First-principles data

Calculations on Cs$_3$Au$_3$Se$_4$ in C2/m with r2SCAN+rVV10 yield a net moment m per formula unit of 0.00 μB.
With DFT-LDA, we obtain for orthorhombic La4310 in Cmce a total magnetic moment of 0.00 μB per formula unit.
Calculations on thulium phosphide in Fm$\bar{3}$m with r2SCAN meta-GGA (remark: other calculations of this phase find no net moment) yield a magnetic moment per formula unit of 1.82 μB.
Calculations on LiNbO3-type zinc metastannate in R3c with r2SCAN meta-GGA yield a net moment per formula unit of 0.00 μB.
With r2SCAN+rVV10, we obtain for IrSbP in P2$_1$ a total magnetic moment of 0.00 μB/formula unit.
With DFT (PBEsol), we obtain for VAl$_2$Fe in I$\bar{4}$m2 a net magnetic moment of 0.44 μB/formula unit.
Calculations on CdMnSSe in Cm with HSEsol yield a magnetic moment per formula unit of 0.00 μB.
Calculations on inverse perovskite Ca₃TlN with r2SCAN+rVV10 yield a net magnetic moment of 0.00 μB per formula unit.
With r2SCAN+D4, we obtain for LiAsTeS in C2 a net magnetic moment of 0.00 μB/formula unit.
With HSE06 hybrid DFT, we obtain for MnAg$_4$Au$_4$Cu$_2$ in Cm (remark: another spin order may be lower) a net moment per formula unit of 4.54 μB.
With DFT (PBEsol), we obtain for NiPt in P$\bar{6}$m2 a M$_{tot}$ of 1.03 μB per formula unit.
Calculations on Rh$_2$FeGe in I4/mmm with r2SCAN meta-GGA yield a net magnetic moment of 4.1 μB/formula unit.
Calculations on Cs$_2$LiFeCl$_6$ in Fm$\bar{3}$m with r2SCAN+rVV10 (remark: not the ground state) yield a total spin moment per formula unit of 5.0 μB.
Calculations on Magnéli phase tetratitanium heptoxide with BLYP yield a net moment m per formula unit of 0.93 μB.
With HSEsol, we obtain for Fe2Co3Ge in P-3m1 a magnetic moment per formula unit of 11.00 μB.
Calculations on MnNiPtAl in F$\bar{4}$3m with r2SCAN+rVV10 yield a total magnetic moment of 4.69 μB per formula unit.
With DFT (PBEsol), we obtain for RuH3 in R-3c a net magnetic moment of 0.00 μB per formula unit.
Calculations on Mg$_6$Pd in I4/mmm with r2SCAN meta-GGA yield a net magnetic moment of 0.00 μB/formula unit.
Calculations on LaIr4B4 in P42/n with r2SCAN meta-GGA yield a net moment per formula unit of 0.00 μB.
With r2SCAN meta-GGA, we obtain for Ni$_7$Sb$_2$As$_6$ in P$\bar{3}$m1 a total magnetic moment of 0.00 μB/formula unit.
With r2SCAN meta-GGA, we obtain for Y$_3$Zr$_2$Pt$_3$ in P6$_3$/mcm (remark: the magnetic order is undecided) a magnetic moment of 1.00 μB per formula unit.
Calculations on Nd$_6$Cu$_{16}$Al$_7$ in Fm$\bar{3}$m with r2SCAN meta-GGA (remark: 4f moments left out; the magnetic order is undecided) yield a total magnetic moment per formula unit of 0.00 μB.
With r2SCAN meta-GGA, we obtain for GdAsO$_3$ in P6$_3$/mmc a net moment per formula unit of 0.00 μB.
Calculations on Cr$_3$Pt$_7$ in C2/m with HSE06 hybrid DFT (remark: another spin order may be lower) yield a net magnetic moment of 9.60 μB per formula unit.